First-principles data

Formula; Space group; Method; Degree of elongation of the equilibrium particle shape; Flatness of the Wulff polyhedron; Percentage of total facet area from the dominant form in the equilibrium morphology [%]; Mean specific surface energy of the Wulff polyhedron [J/m^2]; 5 nm particle formation energy [eV/atom]; Wulff crystal sphericity
InTe; #139; r²SCAN+rVV10; 1.16; 1; 43; 0.357; -0.294; 0.95